Simulation summary

## Pt4MoV (Pmmm)
r2SCAN results
volume of the conventional unit cell: 88.61 Å³
number of formula units Z: 1

## Cs2GeF6 (P-3m1)
r2SCAN results
volume of the conventional unit cell: 162.8 Å³
number of formula units Z: 1

## Rh3Cr2Sb (P-3m1)
PBE results
unit cell volume (Z = 2): 181.9 Å³

## La2TeSeH2 (P-6m2)
HSE06 results
volume of the unit cell (6 atoms): 127.2 Å³

## EuO (R3m)
CHGNet 0.3.0 (machine-learned potential) results
remark: not the ground state
unit cell volume (hexagonal axes): 126.1 Å³
number of formula units Z: 3
volume per atom: 21.02 Å³

## PtPoO4 (P2_1/m)
r²SCAN+rVV10 results
cell volume V: 174.0 Å³
number of formula units Z: 2
volume per atom: 14.50 Å³

## NiPSe3 (C2/m)
r²SCAN+rVV10 results
remark: not the ground state
cell volume: 431.6 Å³
number of atoms in the cell: 20
volume per atom: 21.58 Å³

## SnGaCo4Nb2 (R-3m)
PBE results
cell volume V (hexagonal axes): 336.7 Å³
number of atoms in the cell: 24
volume per atom: 14.03 Å³

## Pd3Mo (Pmmn)
HSE06 results
unit cell volume (8 atoms): 117.2 Å³

## BiPd3 (Pmma)
r2SCAN results
cell volume (16 atoms): 276.3 Å³

## PtLaGeN (P4/nmm)
vdW-DF3-opt2 results
unit cell volume: 140.1 Å³
number of formula units Z: 2

## Rh2Cd (Fd-3m)
PET-OMat-S (machine-learned potential) results
unit cell volume (24 atoms): 399.4 Å³
volume per atom: 16.64 Å³

## Al2NiLa (Cmcm)
r2SCAN results
volume of the conventional unit cell (Z = 4): 317.4 Å³

## K2AuMnCl6 (P-3m1)
PBE results
unit cell volume: 274.7 Å³
number of atoms in the cell: 10
volume per atom: 27.47 Å³

## RbSr2IO6 (R-3)
r2SCAN results
unit cell volume (hexagonal axes, 30 atoms): 495.6 Å³

## Pt3MgY2Ge4 (P-4m2)
r2SCAN results
conventional cell volume (10 atoms): 187.0 Å³